DFT results

Within r2SCAN+rVV10, Cs3LiNp3S8 (R-3m) is found to have a net moment of 0.00 μB/atom.
Pb2CdRuO6 (P21/c) was studied in r2SCAN, where its net moment equals 0.20 μB/atom.
Within r2SCAN+U, monoclinic Ac1 Co2 O6 (C2/m) is found to have a net moment of 0.00 μB/atom.
Mg2Mn2S3Se (C2/m) was studied in LDA, where its net moment equals 0.00 μB/atom.
orthorhombic Ag1 Ba1 Ce1 Se1 Te2 (Cmcm) was studied in r2SCAN+rVV10, where its net moment equals 0.00 μB/atom.
Within r2SCAN, rhombohedral Mn1 Na1 P1 (R-3m) is found to have a net moment of 0.00 μB/atom.
Within r2SCAN+U, monoclinic Am1 O6 U2 (P2) is found to have a net moment of 1.00 μB/atom.
Within r2SCAN, hexagonal Ca1 Mg2 P2 (P6_3/mmc) is found to have a net moment of 0.00 μB/atom.